{"compound": "CsK2VBr8", "space_group": "P2/m, No. 10", "method": "r2SCAN+rVV10", "5p orbital population per Cs atom (occupied states)": 6.0, "occupied Cs 5p band center relative to the Fermi level [eV]": -7.41, "3p orbital population per K atom (occupied states)": 6.0, "occupied K 3p band center relative to the Fermi level [eV]": -12.75, "3d orbital population per V atom (occupied states)": 3.5, "occupied V 3d band center relative to the Fermi level [eV]": -2.69}
{"compound": "K4AgPu3O12", "space_group": "C2/m, No. 12", "method": "r2SCAN+U", "3p orbital population per K atom (occupied states)": 6.0, "occupied K 3p band centre relative to the VBM [eV]": -12.28, "4d orbital population per Ag atom (occupied states)": 9.8, "occupied Ag 4d band centre relative to the VBM [eV]": -1.74, "6d orbital population per Pu atom (occupied states)": 1.6, "occupied Pu 6d band centre relative to the VBM [eV]": -3.65}
{"compound": "C18H13F3INO2", "space_group": "P-1, No. 2", "method": "r2SCAN+rVV10", "2p orbital population per N atom (occupied states)": 3.4, "occupied N 2p band centre relative to the VBM [eV]": -3.84, "5p orbital population per I atom (occupied states)": 4.9, "occupied I 5p band centre relative to the VBM [eV]": -1.68, "2p orbital population per F atom (occupied states)": 5.1, "occupied F 2p band centre relative to the VBM [eV]": -6.47}
{"compound": "CaYPt2In4", "space_group": "Amm2", "method": "r2SCAN", "5p orbital population per In atom (occupied states)": 2.3, "occupied In 5p band center relative to the Fermi level [eV]": -3.00}
{"compound": "Hf2Ni2P3", "space_group": "C2/m, No. 12", "method": "r2SCAN", "5d orbital population per Hf atom (occupied states)": 3.2, "occupied Hf 5d band center relative to the Fermi level [eV]": -3.56, "3d orbital population per Ni atom (occupied states)": 8.9, "occupied Ni 3d band center relative to the Fermi level [eV]": -2.56, "3p orbital population per P atom (occupied states)": 3.8, "occupied P 3p band center relative to the Fermi level [eV]": -4.66}
{"compound": "Y12Co6Te", "space_group": "Im-3, No. 204", "method": "r2SCAN", "4d orbital population per Y atom (occupied states)": 2.1, "occupied Y 4d band center relative to the Fermi level [eV]": -1.55, "3d orbital population per Co atom (occupied states)": 7.9, "occupied Co 3d band center relative to the Fermi level [eV]": -1.82, "5s orbital population per Te atom (occupied states)": 1.7, "occupied Te 5s band center relative to the Fermi level [eV]": -12.55}
{"compound": "Ba3PtIn", "space_group": "C2/m", "method": "r2SCAN", "5p orbital population per Ba atom (occupied states)": 6.0, "occupied Ba 5p band center relative to the Fermi level [eV]": -14.19, "5d orbital population per Pt atom (occupied states)": 9.5, "occupied Pt 5d band center relative to the Fermi level [eV]": -2.90, "5s orbital population per In atom (occupied states)": 1.7, "occupied In 5s band center relative to the Fermi level [eV]": -4.93}
{"compound": "Ti2BiN", "space_group": "P6_3/mmc, No. 194", "method": "r2SCAN", "3d orbital population per Ti atom (occupied states)": 2.8, "occupied Ti 3d band center relative to the Fermi level [eV]": -2.37, "6s orbital population per Bi atom (occupied states)": 1.7, "occupied Bi 6s band center relative to the Fermi level [eV]": -11.81, "6p orbital population per Bi atom (occupied states)": 3.4, "occupied Bi 6p band center relative to the Fermi level [eV]": -3.65}
{"compound": "Ca2SiS4", "space_group": "Fddd, No. 70", "method": "r2SCAN", "3p orbital population per Si atom (occupied states)": 2.2, "3p orbital population per S atom (occupied states)": 5.0, "occupied S 3p band centre relative to the VBM [eV]": -1.94}
{"compound": "La2Ni4IrGe3", "space_group": "P-4m2, No. 115", "method": "r2SCAN", "5d orbital population per La atom (occupied states)": 2.3, "occupied La 5d band center relative to the Fermi level [eV]": -2.86, "4f orbital population per La atom (occupied states)": 0.2, "occupied La 4f band center relative to the Fermi level [eV]": -2.00, "3d orbital population per Ni atom (occupied states)": 8.8, "occupied Ni 3d band center relative to the Fermi level [eV]": -2.06}
{"compound": "Y2FeIn", "space_group": "P4/mmm, No. 123", "method": "r2SCAN", "5p orbital population per In atom (occupied states)": 2.3, "occupied In 5p band center relative to the Fermi level [eV]": -1.94}
{"compound": "BaCu3Ga2", "space_group": "C2/m, No. 12", "method": "r2SCAN", "4p orbital population per Ga atom (occupied states)": 2.8, "occupied Ga 4p band center relative to the Fermi level [eV]": -2.65}
{"compound": "Na4Si2S5", "space_group": "P-1, No. 2", "method": "r2SCAN", "3p orbital population per Si atom (occupied states)": 2.3, "3p orbital population per S atom (occupied states)": 4.9, "occupied S 3p band centre relative to the VBM [eV]": -2.00}
{"compound": "Sc2ZrZnN", "space_group": "P4/mmm, No. 123", "method": "r2SCAN", "2p orbital population per N atom (occupied states)": 4.2, "occupied N 2p band center relative to the Fermi level [eV]": -4.69}
{"compound": "V4Co5As5", "space_group": "I-4", "method": "r2SCAN", "4p orbital population per As atom (occupied states)": 3.8, "occupied As 4p band centre relative to the VBM [eV]": -3.85}
{"compound": "GdSbO2Br2", "space_group": "P4mm, No. 99", "method": "r2SCAN+rVV10", "5p orbital population per Sb atom (occupied states)": 1.5, "occupied Sb 5p band centre relative to the VBM [eV]": -4.22, "2p orbital population per O atom (occupied states)": 4.9, "occupied O 2p band centre relative to the VBM [eV]": -3.65, "4p orbital population per Br atom (occupied states)": 5.4, "occupied Br 4p band centre relative to the VBM [eV]": -2.26}